DFT results

Within HSE06, a vacancy–silicon defect pair (V_Al–Si_Al) in rhombohedral LaAlO3 is found to have a total magnetic moment in charge state -2 of 0 Bohr magnetons.

A vacancy–carbon defect pair (V_Al–C_N) in wurtzite AlN (#186) was studied in HSE06 (remark: C_N–v_Al(+4) can rearrange into a lower defect; C_N–v_Al(+4) may not be converged; C_N–v_Al can rearrange into a lower defect), where its total magnetic moment in charge state +4 equals 0 Bohr magnetons.

Arsenic on the indium site in zincblende InP was studied in HSE06, where its total magnetic moment in charge state +2 equals 0 Bohr magnetons, its total magnetic moment in charge state +1 equals 1 Bohr magnetons and its total magnetic moment in charge state 0 equals 0 Bohr magnetons.

Within HSE06, a tin–sulfur defect pair (Sn_In–S_As) in CuAu-type In0.5Ga0.5As (an ordered alloy) is found to have a total magnetic moment in charge state +2 of 0 Bohr magnetons.

Within HSE06, lanthanum on the zirconium site in m-ZrO2 is found to have a total magnetic moment in charge state 0 of 1 Bohr magnetons and a total magnetic moment in charge state -1 of 0 Bohr magnetons.

Within HSE06, Au on Si's site next to interstitial Si in diamond cubic Si (Fd-3m) is found to have a total magnetic moment in charge state -1 of 0 Bohr magnetons.

A tin–indium defect pair (Sn_Ga–In_Ga) in β-Ga2O3 (#12) was studied in HSE06, where its total magnetic moment in charge state +1 equals 0 Bohr magnetons.

A vacancy–phosphorus defect pair (V_Ge–P_Si) in zincblende Si0.5Ge0.5 (an ordered alloy) was studied in HSE06 (remark: P_Si–v_Ge(-1) can rearrange into a lower defect), where its total magnetic moment in charge state -1 equals 0 Bohr magnetons.

A vacancy–oxygen defect pair (V_Ga–O_As) in ZB GaAs was studied in HSE06, where its total magnetic moment in charge state 0 equals 2 Bohr magnetons, its total magnetic moment in charge state -1 equals 1 Bohr magnetons and its total magnetic moment in charge state -2 equals 0 Bohr magnetons.

A boron–arsenic divacancy (V_B–V_As) in cubic BAs was studied in HSE06 (remark: v_As–v_B(-2) can rearrange into a lower defect; v_As–v_B can rearrange into a lower defect), where its total magnetic moment in charge state -2 equals 0 Bohr magnetons.

Nitrogen on the oxygen site in zircon (ZrSiO4) was studied in HSE06, where its total magnetic moment in charge state +2 equals 1 Bohr magnetons, its total magnetic moment in charge state +1 equals 0 Bohr magnetons, its total magnetic moment in charge state 0 equals 1 Bohr magnetons and its total magnetic moment in charge state -1 equals 0 Bohr magnetons.

Within HSE06, a vacancy–gallium defect pair (V_O–Ga_Mg) in rocksalt MgO is found to have a total magnetic moment in charge state +3 of 0 Bohr magnetons, a total magnetic moment in charge state +2 of 1 Bohr magnetons, a total magnetic moment in charge state +1 of 0 Bohr magnetons, a total magnetic moment in charge state 0 of 1 Bohr magnetons and a total magnetic moment in charge state -1 of 0 Bohr magnetons.